{"formula": "BaIrGa", "sg": "P4/nmm", "xc": "r2SCAN+rVV10", "conventional cell volume [Å³]": 156.7, "number of formula units Z": 2}
{"formula": "LiAcTiO4", "sg": "P4/nmm", "xc": "DFT-r2SCAN", "conventional cell volume (14 atoms) [Å³]": 179.6}